DFT results

r2SCAN predicts that SrGa4Al3 (P4/mmm) has a reflectance at a wavelength of 450 nm of 65 %, a reflectance at a wavelength of 550 nm of 67 %, a reflectance at a wavelength of 633 nm of 68 % and a reflectance at a wavelength of 650 nm of 68 %.
r2SCAN gives a neutral Nb vacancy in KSrNb2O6F (Immm) (44-atom cell) a total magnetic moment per cell of 1 μ_B and a largest on-site spin moment of 0.287 μ_B.
HSE06 predicts that PbPaF6 (Fm-3m) has a calculated band gap of 3.5 eV.
r2SCAN gives BeZnSi2As4 (I-4) a volume per atom of 20 Å³/atom.
r²SCAN+rVV10 predicts that the (010) surface of Y2Se2S (Immm) (Y2Se2S termination above Y2Se2S) has a displacement of surface yttrium atoms away from the middle of the slab of -0.15 Å, a displacement of surface selenium atoms away from the middle of the slab of 0.05 Å and a displacement of surface sulfur atoms away from the middle of the slab of 0.30 Å.
HSE06 gives VTaO4 (F222) (remark: not the ground state) a volume per atom of 12 Å³/atom.
r2SCAN predicts that LaYAl2 (Imm2) has a worst-axis resistivity scaling figure of merit ρ0 × λ of 24.2 ×10⁻¹⁶ Ω m².
r²SCAN+rVV10 predicts that Cs4Ce3NdS8 (R-3m) has an electron effective mass m* of 0.69 mₑ.
r²SCAN+rVV10 predicts that P4mm BaTiO3(110) on P42/mnm SnO2(110), fit 2 has an interfacial work of separation of 1.62 J m-2, a minimum interfacial distance of 2.03 Å and an interfacial dipole of -1.60 eV.
r²SCAN+rVV10 gives Li2Mg[B6O7(OH)6]2·2H2O (P-1) an elastic stiffness constant C44 of 20.5 GPa, an elastic stiffness constant C55 of 29.0 GPa, an elastic stiffness constant C66 of 27.6 GPa, an elastic stiffness constant C14 of 0.3 GPa, an elastic stiffness constant C15 of 16.8 GPa and an elastic stiffness constant C16 of -10.9 GPa.
r2SCAN predicts that the (310) surface of Hf2ZrGe2 (P4/mbm) has a vacuum work function of 3.9 eV.
r2SCAN gives a V_Al[0] center in Y4RhAl (F-43m) (aluminum-rich environment) a defect formation energy without geometry optimisation of 2.59 eV.
r²SCAN+rVV10 gives AuSn2As3 (Cc) a ⟨V_Bader⟩(Au) of 27.7 Å3, a ⟨V_Bader⟩(Sn) of 25.7 Å3 and a ⟨V_Bader⟩(As) of 27.9 Å3.
r2SCAN gives beta-copper tetraborate a square root of the a-axis mean-square displacement of O at 298 K of 0.059 Å, a u_rms(O) along b at 298 K of 0.060 Å and a r.m.s. amplitude of thermal vibration of O along the c-axis at T = 298 K of 0.056 Å.
r2SCAN predicts that HfC on β-Ga2O3(010) has an interfacial energy of -0.65 J m-2.
r2SCAN gives Y2Sc4Ga3C3 (C2/c) a magnetic moment per atom of 0.1 μ_B/atom.